{"compound": "N4 Sc2 W1", "space_group": "Fd-3m", "system": "temperature: 300, grain: 50", "method": "r²SCAN", "four-phonon scattering fraction for heat-carrying modes at 300 K from the Boltzmann transport equation with r2SCAN [%]": 3, "phonon mean free path at which the normalized cumulative κL reaches 0.5 (BTE with r2SCAN, T = 300 K) [nm]": 144.2, "fraction of bulk lattice thermal conductivity retained at a grain size of 50 nm at 300 K (r2SCAN) [%]": 35}
{"compound": "C3 Ca3 Co1 N3", "space_group": "P63/m", "system": "temperature: 300", "method": "r²SCAN", "four-phonon scattering fraction for heat-carrying modes at 300 K from the Boltzmann transport equation with r2SCAN [%]": 30, "phonon mean free path at which the normalized cumulative κL reaches 0.5 (BTE with r2SCAN, T = 300 K) [nm]": 9.6}
{"compound": "lithium hexafluoroarsenate (LiAsF6)", "space_group": "R-3", "method": "r²SCAN", "four-phonon scattering fraction for heat-carrying modes at 300 K from the Boltzmann transport equation with r2SCAN [%]": 30}
{"compound": "BaBe2N2", "space_group": "I4/mcm", "system": "temperature: 300", "method": "r²SCAN", "four-phonon scattering fraction for heat-carrying modes at 300 K from the Boltzmann transport equation with r2SCAN [%]": 9, "phonon mean free path at which the normalized cumulative κL reaches 0.5 (BTE with r2SCAN, T = 300 K) [nm]": 17.6}
{"compound": "Cu2 P2 Th1", "space_group": "P-3m1", "system": "temperature: 300", "method": "r²SCAN", "four-phonon scattering fraction for heat-carrying modes at 300 K from the Boltzmann transport equation with r2SCAN [%]": 34, "phonon mean free path at which the normalized cumulative κL reaches 0.5 (BTE with r2SCAN, T = 300 K) [nm]": 43.7}
{"compound": "Al1 B3 O7 Rb2", "space_group": "P21/c", "system": "temperature: 300", "method": "r²SCAN", "four-phonon scattering fraction for heat-carrying modes at 300 K from the Boltzmann transport equation with r2SCAN [%]": 31, "phonon mean free path at which the normalized cumulative κL reaches 0.5 (BTE with r2SCAN, T = 300 K) [nm]": 1.0}
{"compound": "orthorhombic CaCl2", "space_group": "Pnnm", "system": "temperature: 300", "method": "r2SCAN+rVV10", "four-phonon scattering fraction for heat-carrying modes at 300 K from the Boltzmann transport equation with r2SCAN [%]": 21, "phonon mean free path at which the normalized cumulative κL reaches 0.5 (BTE with r2SCAN, T = 300 K) [nm]": 6.0}